Calculated properties

At the r2SCAN level, Ag8Au2Sn2Bi3Sb (No. 42) shows a mean interatomic distance between bismuth and its 12 nearest neighbouring atoms of 3.137 Å.